saltonseaite (K3NaMnCl6) (space group R-3c); r2SCAN+U+rVV10; constant-volume specific heat capacity at 298 K: 0.645 J g⁻¹ K⁻¹